{"compound": "Hf4Cd3PbN2", "space_group": "P-3m1", "system": "(0001) surface, slab: large", "method": "r²SCAN", "ΔE_O* (r2SCAN) [eV]": 0.59}
{"compound": "Ho2RuIr3(10-12)", "space_group": "P6_3/mmc, no. 194", "method": "r²SCAN", "ΔE_O* (r2SCAN) [eV]": -1.97, "ΔE_CO* (r2SCAN) [eV]": -3.25, "E_ads(O) − E_ads(CO) (r²SCAN) [eV]": 1.28}